Calculated properties

Compound & Space group & Method & Result \\
\hline
RbKCaF4 & I4mm & r2SCAN & distance to the convex hull 33 meV per atom; atomization energy per atom 4.49 eV atom⁻¹; density ρ 3.01 g/cm3 \\
Sr2NiRhGa4 & Amm2 & r2SCAN & mean atoms-in-molecules (AIM) charge on Sr 1.34 e; mean atoms-in-molecules (AIM) charge on Ni -0.75 e; mean atoms-in-molecules (AIM) charge on Rh -1.17 e; mean atoms-in-molecules (AIM) charge on Ga -0.19 e \\